Within r2SCAN, AuCNbTa in R3m, No. 160 is found to have a density of states at the Fermi level of 0.65 per eV per atom.
Sr2MnNi3Ge4 in P-4m2 was studied in r2SCAN, where its density of states at the Fermi level equals 0.50 per eV per atom.
AlPd₉Ti₂ in P4/mmm, No. 123 was studied in r2SCAN, where its density of states at the Fermi level equals 0.34 per eV per atom.
Au₂Pd₄Ti in C2/m, No. 12 was studied in r2SCAN, where its density of states at the Fermi level equals 0.65 per eV per atom.